DFT results

hexagonal Sc<sub>3</sub>RhIn<sub>3</sub>Sn<sub>2</sub> (P-62m, No. 189)
functional: rev-vdW-DF2
density of electronic states g(E) within roughly 0.2 eV on either side of the Fermi level: 0.375 states/eV per atom

monoclinic Bi<sub>5</sub>TiNbWO<sub>15</sub> (C2, No. 5)
functional: DFT (r2SCAN)
net spin moment: 0.00 μB per atom

triclinic C<sub>8</sub>H<sub>10</sub>N<sub>4</sub>O<sub>4</sub> (P-1, No. 2)
functional: r2SCAN+rVV10
energy above hull (E<sub>hull</sub>): 236 meV/atom
cohesive energy: 4.78 eV per atom
density: 1.65 g/cm3

hexagonal ScNi<sub>2</sub>Zn<sub>3</sub> (P6/mmm, No. 191)
functional: DFT (r2SCAN)
modulus of the nickel nuclear quadrupole coupling e²Qq/h: 8.96 MHz
highest nuclear quadrupole resonance frequency of nickel: 4.48 MHz
EFG tensor eigenvalue V<sub>zz</sub> for Zn: 6.69 ×10²¹ V/m²
η of the EFG at Zn: 0.53
modulus of the zinc nuclear quadrupole coupling e²Qq/h: 19.7 MHz
highest nuclear quadrupole resonance frequency of zinc: 5.64 MHz